Computed values

monoclinic SnCdAg$_2$Se$_2$S$_2$ (C2) was studied in GW (G0W0@r²SCAN), where its quasiparticle weight at valence top equals 0.73 and its quasiparticle weight at conduction bottom equals 0.76.
Hf7TiO16 (P1) was studied in GW (G0W0@r²SCAN), where its quasiparticle weight at valence top equals 0.77, its quasiparticle weight at conduction bottom equals 0.74 and its computed band gap with spin-orbit coupling equals 5.12 eV.
Within GW (G0W0@HSE06), monoclinic CdCu$_2$GeTeSe$_3$ (Cm) is found to have a quasiparticle weight at valence top of 0.74 and a quasiparticle weight at conduction bottom of 0.78.
Within GW (G0W0@r²SCAN), orthorhombic TiNiZnO$_4$ (Imma) is found to have a quasiparticle weight at valence top of 0.70 and a quasiparticle weight at conduction bottom of 0.72.
Within GW (G0W0@r²SCAN), tetragonal NbTiO$_4$ (I4$_1$md) is found to have a quasiparticle weight at valence top of 0.63 and a quasiparticle weight at conduction bottom of 0.68.
orthorhombic CdAg$_2$GeS$_4$ (Pmn2$_1$) was studied in GW (G0W0@r²SCAN), where its quasiparticle weight at valence top equals 0.76 and its quasiparticle weight at conduction bottom equals 0.79.
Within GW (G0W0@r²SCAN), orthorhombic CuYBaSe$_3$ (Cmcm) is found to have a quasiparticle weight at valence top of 0.74 and a quasiparticle weight at conduction bottom of 0.79.
rhombohedral Ni$_4$BaO$_8$ (R$\bar{3}$m) was studied in GW (G0W0@r²SCAN), where its quasiparticle weight at valence top equals 0.55 and its quasiparticle weight at conduction bottom equals 0.65.
tetragonal ordered BaZr$_{0.75}$Ti$_{0.25}$O$_3$ (P4/mmm) was studied in GW (G0W0@r²SCAN), where its quasiparticle weight at valence top equals 0.73, its quasiparticle weight at conduction bottom equals 0.74 and its computed band gap with spin-orbit coupling equals 3.56 eV.
Within GW (G0W0@r²SCAN), O1-CoO$_2$ (P$\bar{3}$m1) is found to have a quasiparticle weight at valence top of 0.64 and a quasiparticle weight at conduction bottom of 0.61.